GaSm in Cmcm by r2SCAN meta-GGA (remark: 4f moments left out) → total spin moment 0.29 μB per formula unit
Y16Si31P in Fmm2 by r2SCAN meta-GGA → magnetic moment per formula unit 0.00 μB
Mn2LaSr3O8 in Amm2 by r²SCAN+U → magnetic moment 7.0 μB/formula unit
AcLaF6 in Pm-3 by r2SCAN meta-GGA → net magnetic moment per formula unit 0.00 μB
ZrGeO3 in R-3 by r²SCAN+U+rVV10 → net magnetic moment per formula unit 0.00 μB
TlFeO3 in R-3 by AK13 → magnetic moment 0.00 μB/formula unit
Zn18Ni3Si19P40 in P1 by r2SCAN meta-GGA → magnetic moment per formula unit 0.00 μB
τ-Co21Ta2B6 by r2SCAN meta-GGA (remark: the magnetic order is undecided) → net moment per formula unit 24.83 μB